{"compound": "monoclinic InSbO₃", "space_group": "P2₁/c", "method": "r2SCAN+rVV10", "volume of the unit cell [Å³]": 318.0, "number of formula units Z": 4, "volume per atom [Å³]": 15.90}
{"compound": "tetragonal Ta₃W₃N₄", "space_group": "P4mm", "method": "PET-OMat-S (machine-learned potential)", "volume of the unit cell [Å³]": 118.8, "number of formula units Z": 1}
{"compound": "trigonal ZrW₂SSe₅", "space_group": "P3m1", "method": "rVV10", "volume of the unit cell [Å³]": 200.1, "number of atoms in the cell": 9}
{"compound": "ordered Hf₀.₅Zr₀.₅O₂", "space_group": "P-4m2", "method": "DFT (PBE)", "volume of the unit cell (6 atoms) [Å³]": 68.33}
{"compound": "orthorhombic CsY₆Si₈", "space_group": "Immm", "method": "DFT (r2SCAN)", "volume of the unit cell (30 atoms) [Å³]": 733.2, "volume per atom [Å³]": 24.44}
{"compound": "monoclinic Ba₃LaO₄", "space_group": "C2/m", "method": "hybrid DFT (HSE06)", "volume of the unit cell (16 atoms) [Å³]": 316.7}
{"compound": "trigonal CdLaAu₂Zn₂", "space_group": "P-3m1", "method": "DFT (PBEsol)", "remark": "doubtful: it relaxed to a cell whose proportions differ from the given one's by over 8%", "volume of the unit cell (Z = 1) [Å³]": 120.4, "volume per atom [Å³]": 20.07}
{"compound": "rhombohedral Co₂ZrTiO₆", "space_group": "R3", "method": "rigid-ion Morse (force field)", "volume of the unit cell (hexagonal axes) [Å³]": 338.2, "number of formula units Z": 3}
{"compound": "Ag4V2O7", "space_group": "Pbca", "method": "DFT (r2SCAN)", "volume of the unit cell [Å³]": 2850, "number of formula units Z": 16}
{"compound": "hexagonal Sr₂PtCuAs₂", "space_group": "P-6m2", "method": "hybrid DFT (HSE06)", "volume of the unit cell (6 atoms) [Å³]": 139.3}
{"compound": "trigonal Si₂CGe", "space_group": "P3m1", "method": "GFN1-xTB (tight binding)", "volume of the unit cell [Å³]": 198.5, "number of atoms in the cell": 12}
{"compound": "Li2TaPO6", "space_group": "R3", "method": "DFT (PBE)", "volume of the unit cell (hexagonal axes, 30 atoms) [Å³]": 272.9}
{"compound": "defect chalcopyrite cadmium thiogallate", "method": "DFT (r2SCAN)", "volume of the unit cell (Z = 2) [Å³]": 319.9}
{"compound": "C54 titanium disilicide", "space_group": "Fddd", "method": "MACE-MPA-0 (machine-learned potential)", "volume of the unit cell (24 atoms) [Å³]": 335.9, "volume per atom [Å³]": 14.00}
{"compound": "monoclinic Lu₂Cr₇N₉", "space_group": "C2/m", "method": "hybrid DFT (HSE06)", "volume of the unit cell [Å³]": 353.9, "number of formula units Z": 2, "volume per atom [Å³]": 9.830}
{"compound": "orthorhombic BaAu₂P₄", "space_group": "Fddd", "method": "DFT (r2SCAN)", "volume of the unit cell (Z = 8) [Å³]": 1305}
{"compound": "tetragonal YScAg₂", "space_group": "P4/mmm", "method": "DFT (PBEsol)", "volume of the unit cell (4 atoms) [Å³]": 84.61, "volume per atom [Å³]": 21.15}
{"compound": "wurtzite gallium phosphide", "method": "PET-OMat-S (machine-learned potential)", "volume of the unit cell (Z = 2) [Å³]": 83.61, "volume per atom [Å³]": 20.90}
{"compound": "monoclinic Ni₄Au", "space_group": "C2/m", "method": "DFT (r2SCAN)", "volume of the unit cell (Z = 2) [Å³]": 122.7}
{"compound": "trigonal MgZnO₂", "space_group": "P3m1", "method": "MACE-MPA-0 (machine-learned potential)", "volume of the unit cell [Å³]": 49.04, "number of formula units Z": 1, "volume per atom [Å³]": 12.26}
{"compound": "tetragonal BaPdSi₃", "space_group": "I4mm", "method": "r2SCAN+SOC", "volume of the unit cell [Å³]": 199.5, "number of atoms in the cell": 10, "volume per atom [Å³]": 19.95}
{"compound": "trigonal Ba₃PuZr₂O₉", "space_group": "P-3m1", "method": "r2SCAN+U", "volume of the unit cell [Å³]": 234.5, "number of formula units Z": 1}
{"compound": "Zn2MoSiN4", "space_group": "R3m", "method": "DFT (r2SCAN)", "volume of the unit cell (hexagonal axes, Z = 3) [Å³]": 252.5}
{"compound": "tetragonal Cd₂Hg₃Se₅", "space_group": "I-4m2", "method": "Stillinger-Weber (force field)", "volume of the unit cell [Å³]": 559.2, "number of formula units Z": 2}
{"compound": "monoclinic Na₂NpO₃", "space_group": "C2/m", "method": "r2SCAN+U", "volume of the unit cell [Å³]": 341.5, "number of atoms in the cell": 24}
{"compound": "orthorhombic Pb₂GeCdTe₄", "space_group": "Cmmm", "method": "DFT (r2SCAN)", "volume of the unit cell [Å³]": 502.1, "number of formula units Z": 2}
{"compound": "orthorhombic TaPt", "space_group": "Pmma", "method": "DFT (PBEsol)", "volume of the unit cell [Å³]": 63.76, "number of formula units Z": 2, "volume per atom [Å³]": 15.94}
{"compound": "monoclinic SrCaLa₂Ag₂Se₆", "space_group": "Pm", "method": "hybrid DFT (HSE06)", "volume of the unit cell [Å³]": 326.8, "number of formula units Z": 1}
{"compound": "monoclinic ScGaO₃", "space_group": "Cm", "method": "MACE-MPA-0+D3(BJ) (machine-learned potential)", "volume of the unit cell [Å³]": 228.2, "number of formula units Z": 4}
{"compound": "rhombohedral barium hexafluoronickelate(IV) (BaNiF₆)", "space_group": "R-3m", "method": "DFT (r2SCAN)", "volume of the unit cell (hexagonal axes, Z = 3) [Å³]": 323.3, "volume per atom [Å³]": 13.47}
{"compound": "cubic Cu₅Al", "space_group": "F-43m", "method": "DFT (LDA)", "volume of the unit cell (Z = 4) [Å³]": 284.8}
{"compound": "hexagonal WMoN₄", "space_group": "P-6m2", "method": "DFT (r2SCAN)", "volume of the unit cell [Å³]": 56.88, "number of formula units Z": 1}